DFT results

* Ag2HgGeTe2Se2 (C2): DFT-HSE06 volume per atom 29 Å³ per atom
* RhFeSrO6 (P312, No. 149): r²SCAN+U (remark: without LO-TO splitting) highest optical phonon frequency at Γ 662 cm⁻¹
* La8Ge5As (I-4, No. 82): DFT-r2SCAN (remark: metallic, and in good metals electrons carry most of the heat) Pugh's ratio B/G 1.90, longitudinal wave speed cL 3.83 km/s, shear sound velocity 2.13 km/s, average elastic wave velocity vm 2.37 km/s, characteristic Debye temperature Θ 229 K, minimum lattice thermal conductivity 0.47 W/m·K
* Au3Pt2 (R-3m, No. 166): DFT-r2SCAN abs. cross section per particle volume (small sphere in water, 400–700 nm) 19 μm²/μm³, abs. cross section per particle volume (small sphere in water, 700–1350 nm) 3.1 μm²/μm³
* CuK5PoO2 (P4/mmm, No. 123): DFT-HSE06 calculated minimum direct band gap 2.42 eV, calculated band gap in the presence of spin-orbit coupling 1.94 eV, calculated smallest same-k valence-to-conduction gap with SOC 2.01 eV
* AgFr2SbBr2Cl4 (I4/mmm, No. 139): PET-MAD-S 1.6 (machine-learned potential) lowest optical-branch frequency at the BZ center (negative for an imaginary mode) 26.25 cm⁻¹
* Sc2SbSe (R-3m): DFT-r2SCAN modulus of elasticity in shear 47 GPa, elastic modulus (E) 118 GPa
* amorphous Si66Al34 oxynitride with 40% N: r²SCAN with HSE06's shift (remark: a learned potential made the glass) calculated Tauc band gap 5.16 eV, refractive index (633 nm) 1.760
* ZnBa2O3 (Pnma, No. 62): DFT-r2SCAN ΔHf -2.4 eV atom⁻¹
* Cd2Ge2As3P (C2), C on As's site, site 4c at 0.25 0.26 0.72: DFT-HSE06 (-/0) charge transition level above the VBM 0.02 eV, (-/0) charge transition level below the CBM 0.80 eV
* Ag5Sn (P2/m): HISS calculated energy gap 0.0 eV
* La3PaS7 (Cmcm): r²SCAN+rVV10 E_above_hull 54 meV per atom, cohesive energy (E_coh) 6.00 eV atom⁻¹, volumetric mass density 4.84 g/cm³, formation energy with SOC -2.275 eV atom⁻¹
* Mg2SiSe4 (I-42m): r²SCAN+rVV10 energy spacing of the two uppermost valence bands 0.35 eV
* TiNiIr2 (P4/mmm): DFT-r2SCAN magnetic moment 0.0 μ_B/atom
* NiV2O10P2 (P21/c, No. 14): r²SCAN+U electron occupation of the 3d subshell per nickel atom 8.2, Ni 3d-band center vs. VBM (occupied states) -3.63 eV, electron occupation of the 3d subshell per vanadium atom 2.9, V 3d-band center vs. VBM (occupied states) -3.61 eV, electron occupation of the 3p subshell per phosphorus atom 1.0, P 3p-band center vs. VBM (occupied states) -6.47 eV
* MoNb15O40F (C2, No. 5): DFT-r2SCAN r2SCAN gap without SOC 2.35 eV